First-principles data

crystal  symmetry  case  theory  electron effective mass [m_e]
Na2TlHoBr6  R3, rhombohedral  -  r²SCAN+rVV10  2.50
CsInAl2Br8  R-3  -  r²SCAN+rVV10  0.52
Al6AsSb5  Pmm2, orthorhombic  -  GGA-PBEsol  0.18
Cs2Ni3Te4  Fmmm, orthorhombic  -  r²SCAN+rVV10  0.91
K2MnSe2S  P-1, triclinic  -  r²SCAN+rVV10  8.10
C13H13NOS  Pc, monoclinic  -  r²SCAN+rVV10  2.20
AgPbAsS3  P21/c, monoclinic  -  r²SCAN  0.66
Na3TaSe4  I-42m  -  HSE  0.97
Li2CdSnS4  I-42m, tetragonal  -  vdW-DF3-opt2  0.23
C16H14F2O3S  P1, triclinic  -  r²SCAN+rVV10  2.60
Cs2RbBiCl6  P21/c  -  r²SCAN+rVV10  1.60
C3H7O5P  P21/c, monoclinic  -  r²SCAN+rVV10  5.90
Mg2Zn2S2SeTe  Pmm2, orthorhombic  1/1 superlattice  GLLB-SC  0.22
pyrochlore neodymium tin oxide  -  -  r²SCAN  0.35
SrHOI  P63mc  -  r²SCAN  0.36
Ga2F3  C2/m  -  MS-PBEl  0.67